{"formula": "S3SeVW", "sg": "P3m1, #156", "case": "at a pressure of 6 GPa", "xc": "r2SCAN+D3(BJ)", "volume per atom [Å^3/atom]": 16.7}
{"formula": "C5H5F3N2O3", "sg": "P21/c, #14", "xc": "r2SCAN+rVV10", "average QTAIM atomic volume of C [Å^3]": 6.3, "average QTAIM atomic volume of H [Å^3]": 2.7, "average QTAIM atomic volume of O [Å^3]": 17.8, "average QTAIM atomic volume of N [Å^3]": 13.6, "average QTAIM atomic volume of F [Å^3]": 15.0}